Calculations on NiMgCsCl<sub>6</sub> [C2] with r2SCAN+U+rVV10 yield an energy above hull (E<sub>hull</sub>) of 121 meV/atom and a density of 2.74 g/cc.
With r2SCAN+rVV10, we obtain for C<sub>8</sub>H<sub>16</sub>MnN<sub>8</sub>O<sub>6</sub> [P2<sub>1</sub>/c] an energy above hull (E<sub>hull</sub>) of 189 meV/atom, a cohesion energy of 4.50 eV per atom and a density of 1.69 g/cc.
Calculations on Ag<sub>3</sub>Sm<sub>2</sub>RbSe<sub>5</sub> [Cmcm] with r2SCAN+rVV10 (remark: 4f levels left out) yield an energy above hull (E<sub>hull</sub>) of 0.0 meV/atom and a density of 6.42 g/cc.
Calculations on HgRbCs<sub>2</sub>H<sub>5</sub> [I4/mcm] with r²SCAN yield an energy above hull (E<sub>hull</sub>) of 15 meV/atom, a cohesion energy of 1.79 eV per atom, a density of 4.28 g/cc and an energy of formation including the spin-orbit interaction of -0.222 eV per atom.
Calculations on ZnSr<sub>2</sub>SbAs [Cmc2<sub>1</sub>] with r2SCAN+rVV10 yield an energy above hull (E<sub>hull</sub>) of 23 meV/atom, a cohesion energy of 3.35 eV per atom, a density of 4.97 g/cc and an energy of formation including the spin-orbit interaction of -1.065 eV per atom.
With r²SCAN, we obtain for BaIn2O4 [P21/m] an energy above hull (E<sub>hull</sub>) of 0.0 meV/atom, a cohesion energy of 4.77 eV per atom and a density of 6.50 g/cc.
Calculations on Al<sub>2</sub>SiTe<sub>6</sub> [C2/c] with r2SCAN+rVV10 yield an energy above hull (E<sub>hull</sub>) of 119 meV/atom, a cohesion energy of 3.25 eV per atom, a density of 4.26 g/cc and an energy of formation including the spin-orbit interaction of -0.204 eV per atom.
Calculations on P [Amm2] with r2SCAN+rVV10 yield an energy above hull (E<sub>hull</sub>) of 61 meV/atom, a cohesion energy of 3.49 eV per atom and a density of 2.40 g/cc. In the lab, P (P4 molecular solid) shows a density of 1.82 g/cm³ (298 K). In the lab, P (phase not stated) shows a cohesive energy of 315 kJ/mol (heat of atomization).
Calculations on URb<sub>2</sub>O<sub>2</sub>S<sub>2</sub> [C2/m] with r2SCAN+rVV10 yield an energy above hull (E<sub>hull</sub>) of 0.0 meV/atom, a cohesion energy of 5.10 eV per atom, a density of 4.90 g/cc and an energy of formation including the spin-orbit interaction of -2.328 eV per atom.
Calculations on Fe<sub>2</sub>CuCl<sub>8</sub> [C2/m] with r2SCAN+U+rVV10 yield an energy above hull (E<sub>hull</sub>) of 88 meV/atom and a density of 2.80 g/cc.
With r2SCAN+U, we obtain for Mn<sub>2</sub>O<sub>5</sub>P [Pnma] an energy above hull (E<sub>hull</sub>) of 4 meV/atom and a density of 3.82 g/cc.
Calculations on NbNpBaO<sub>6</sub> [P-31c] with r²SCAN yield an energy above hull (E<sub>hull</sub>) of 92 meV/atom, a cohesion energy of 6.50 eV per atom, a density of 6.18 g/cc and an energy of formation including the spin-orbit interaction of -3.181 eV per atom.
With r2SCAN+U+rVV10, we obtain for TlAgCo2Br6 [No. 15] an energy above hull (E<sub>hull</sub>) of 41 meV/atom, a density of 5.19 g/cc and an energy of formation including the spin-orbit interaction of -0.627 eV per atom.
With r2SCAN+rVV10, we obtain for C<sub>24</sub>H<sub>26</sub>Cl<sub>2</sub>CoN<sub>4</sub>O<sub>16</sub> [P-1] an energy above hull (E<sub>hull</sub>) of 508 meV/atom, a cohesion energy of 4.59 eV per atom and a density of 1.81 g/cc.
With r2SCAN+U, we obtain for KTl2V3F12 [R-3m] an energy above hull (E<sub>hull</sub>) of 5 meV/atom, a density of 4.85 g/cc and an energy of formation including the spin-orbit interaction of -2.933 eV per atom.
With r2SCAN+rVV10, we obtain for VSbF<sub>10</sub> [P-1] an energy above hull (E<sub>hull</sub>) of 0.0 meV/atom, a cohesion energy of 4.09 eV per atom, a density of 3.52 g/cc and an energy of formation including the spin-orbit interaction of -2.701 eV per atom.
With r²SCAN, we obtain for In<sub>2</sub>Sr<sub>3</sub>O<sub>6</sub> [I4/mmm] an energy above hull (E<sub>hull</sub>) of 81 meV/atom, a cohesion energy of 4.90 eV per atom and a density of 5.65 g/cc.
Calculations on UY<sub>2</sub>K<sub>3</sub>Te<sub>6</sub> [C2/m] with r2SCAN+rVV10 yield an energy above hull (E<sub>hull</sub>) of 2 meV/atom, a cohesion energy of 4.23 eV per atom, a density of 5.04 g/cc and an energy of formation including the spin-orbit interaction of -1.507 eV per atom.
With r2SCAN+U+rVV10, we obtain for RbCoBr4 [I41/amd] an energy above hull (E<sub>hull</sub>) of 164 meV/atom and a density of 3.36 g/cc.
With r2SCAN+rVV10, we obtain for C<sub>32</sub>H<sub>34</sub>B<sub>2</sub>N<sub>4</sub>O<sub>4</sub> [P-1] an energy above hull (E<sub>hull</sub>) of 167 meV/atom, a cohesion energy of 5.07 eV per atom and a density of 1.35 g/cc.
Calculations on PbCdMn2F8 [Cmmm] with r2SCAN+U yield an energy above hull (E<sub>hull</sub>) of 56 meV/atom, a density of 5.24 g/cc and an energy of formation including the spin-orbit interaction of -2.658 eV per atom.
With r2SCAN+rVV10, we obtain for Ca<sub>2</sub>O<sub>2</sub>Br<sub>3</sub> [C2/m] an energy above hull (E<sub>hull</sub>) of 53 meV/atom, a cohesion energy of 4.00 eV per atom and a density of 3.57 g/cc.
With r2SCAN+rVV10, we obtain for AmNa<sub>2</sub>Cl<sub>6</sub> [P4<sub>2</sub>/mnm] an energy above hull (E<sub>hull</sub>) of 37 meV/atom, a cohesion energy of 3.43 eV per atom, a density of 3.39 g/cc and an energy of formation including the spin-orbit interaction of -2.042 eV per atom.
With r²SCAN, we obtain for Al<sub>2</sub>CaSiN<sub>4</sub> [Pmn2<sub>1</sub>] an energy above hull (E<sub>hull</sub>) of 91 meV/atom, a cohesion energy of 5.60 eV per atom and a density of 3.23 g/cc.
With r²SCAN, we obtain for Cd<sub>2</sub>SrCs<sub>3</sub>F<sub>9</sub> [P-3m1] an energy above hull (E<sub>hull</sub>) of 11 meV/atom, a cohesion energy of 3.97 eV per atom and a density of 5.12 g/cc.
With r²SCAN, we obtain for Eu2B5O9Cl [Pnn2] an energy above hull (E<sub>hull</sub>) of 0.0 meV/atom, a cohesion energy of 6.49 eV per atom and a density of 4.27 g/cc. Measurements on it find a density of 4.3 g/cm³ (single crystal, measured density).
With r²SCAN, we obtain for SnTi<sub>3</sub>Y<sub>4</sub>O<sub>14</sub> [R-3m] an energy above hull (E<sub>hull</sub>) of 10 meV/atom, a cohesion energy of 6.79 eV per atom, a density of 5.31 g/cc and an energy of formation including the spin-orbit interaction of -3.442 eV per atom.
With r²SCAN, we obtain for Zn<sub>2</sub>Mg<sub>2</sub>RbP<sub>3</sub> [R-3m] an energy above hull (E<sub>hull</sub>) of 55 meV/atom, a cohesion energy of 2.72 eV per atom and a density of 3.31 g/cc.
With r2SCAN+rVV10, we obtain for HgGeS<sub>3</sub> [P-1] an energy above hull (E<sub>hull</sub>) of 15 meV/atom, a cohesion energy of 3.13 eV per atom, a density of 5.16 g/cc and an energy of formation including the spin-orbit interaction of -0.324 eV per atom.
With r²SCAN, we obtain for PbFCl-type CaHCl an energy above hull (E<sub>hull</sub>) of 0.0 meV/atom, a cohesion energy of 3.65 eV per atom and a density of 2.54 g/cc. Experiment gives CaHCl (P4/nmm) a density of 2.45 g/cm³ (PbClF type, 298 K).
With r²SCAN, we obtain for PbB<sub>2</sub>S<sub>4</sub> [Cccm] an energy above hull (E<sub>hull</sub>) of 17 meV/atom, a cohesion energy of 4.41 eV per atom, a density of 4.37 g/cc and an energy of formation including the spin-orbit interaction of -0.513 eV per atom.
Calculations on YBiAs<sub>2</sub>O<sub>8</sub> [I-4m2] with r²SCAN yield an energy above hull (E<sub>hull</sub>) of 13 meV/atom, a cohesion energy of 4.92 eV per atom, a density of 5.83 g/cc and an energy of formation including the spin-orbit interaction of -1.963 eV per atom.